{"compound": "Sr2Au3Ga6", "space_group": "P-62m", "method": "r2SCAN meta-GGA", "field gradient Vzz (Sr) [×10²¹ V/m²]": -1.59, "field gradient's asymmetry (Sr)": 0.00, "quadrupole coupling size (Sr) [MHz]": 11.7, "highest NQR line (Sr) [MHz]": 1.95}
{"compound": "Ag2HgSnTe2S2", "space_group": "C2", "system": "Hg vacancy", "method": "r²SCAN+rVV10 with HSE06 band edges", "transition level above valence band (0/-2) [eV]": 0.53, "transition level below conduction band (0/-2) [eV]": 0.12}